Simulation summary

crystal & symmetry & system & lab value & method & result \\
\hline
orthorhombic Ge1 Hf2 Si2 Ti1 Zr3 & Amm2 & - & - & PBEsol+DMFT & electronic heat capacity coefficient γ 11.772 mJ/(mol K²) \\
tetragonal As1 Bi1 O1 Sr4 & I4mm & - & - & r2SCAN+rVV10 & vibrational entropy (50 K) 46.2 J/(mol K); vibrational entropy (100 K) 119.0 J/(mol K); vibrational entropy (200 K) 219.1 J/(mol K); vibrational entropy (298 K) 284.2 J/(mol K); vibrational entropy (600 K) 402.5 J/(mol K); vibrational entropy (1000 K) 491.4 J/(mol K) \\
perovskite NaUO$_3$ & - & - & heat capacity 108.87 J/(mol K) (298.15 K, adiabatic calorimetry) & r2SCAN+U & isochoric heat capacity (50 K) 21.0 J/(mol K); isochoric heat capacity (100 K) 54.5 J/(mol K); isochoric heat capacity (200 K) 91.5 J/(mol K); isochoric heat capacity (298 K) 106.0 J/(mol K); isochoric heat capacity (600 K) 119.0 J/(mol K); isochoric heat capacity (1000 K) 122.5 J/(mol K) \\
Ba2CuO3 & Immm & -1.2% uniaxial strain along [010] & - & PBEsol+DMFT & electronic heat capacity coefficient γ 2.010 mJ/(mol K²) \\
tetragonal Mn1 Rh1 Zr2 & P4/mmm & - & - & r2SCAN meta-GGA & energy above hull 61 meV/atom; cohesive energy 5.45 eV/atom; states at Fermi level 0.75 per eV per atom; unenhanced Sommerfeld coefficient 7.12 mJ/(mol K²); density 7.88 g/cm³ \\
rhombohedral N2 Sc1 Ti1 & R-3m & - & - & PBEsol+DMFT & electronic heat capacity coefficient γ 3.332 mJ/(mol K²) \\
tetragonal Si2 W2 Y1 & I4/mmm & - & - & r2SCAN meta-GGA & energy above hull 89 meV/atom; cohesive energy 6.28 eV/atom; states at Fermi level 0.67 per eV per atom; unenhanced Sommerfeld coefficient 7.90 mJ/(mol K²); density 9.72 g/cm³; formation energy with spin-orbit coupling -0.394 eV/atom \\
hexagonal C2 Nb4 Sn1 Zn1 & P-6m2 & - & - & r2SCAN meta-GGA & energy above hull 57 meV/atom; cohesive energy 6.15 eV/atom; states at Fermi level 0.52 per eV per atom; unenhanced Sommerfeld coefficient 9.76 mJ/(mol K²); density 7.92 g/cm³; formation energy with spin-orbit coupling -0.443 eV/atom \\
rhombohedral I1 Se8 Ti4 Zn1 & R3m & - & - & r2SCAN+rVV10, harmonic, at constant volume & harmonic heat capacity at 298 K by r2SCAN 332 J/(mol K) \\
tetragonal Ga1 Si1 Te4 & I-4 & - & - & r2SCAN+rVV10 & energy above hull 85 meV/atom; cohesive energy 3.10 eV/atom; states at Fermi level 0.96 per eV per atom; unenhanced Sommerfeld coefficient 13.56 mJ/(mol K²); density 5.37 g/cm³; formation energy with spin-orbit coupling -0.129 eV/atom \\
Hf3FeCo8 & R3m & - & - & r2SCAN meta-GGA & energy above hull 47 meV/atom; cohesive energy 5.35 eV/atom; states at Fermi level 0.65 per eV per atom; unenhanced Sommerfeld coefficient 18.4 mJ/(mol K²); density 11.19 g/cm³; formation energy with spin-orbit coupling -0.223 eV/atom \\
NiZrGeAs & P4/nmm & at 4 GPa & - & PBEsol+DMFT & electronic heat capacity coefficient γ 7.988 mJ/(mol K²) \\